C2Cs2F2O6Pb3Po (space group R3m) by HSE06 with spin-orbit coupling → HSE06+SOC band gap 1.14 eV, VB-edge spin splitting Δv from HSE06 877 meV, HSE06 spin splitting at the conduction band minimum 942 meV, valley splitting Δv of the valence band edge at the HSE06 level 877 meV, difference between the minimum direct gap and the fundamental gap (HSE06+SOC) 0.10 eV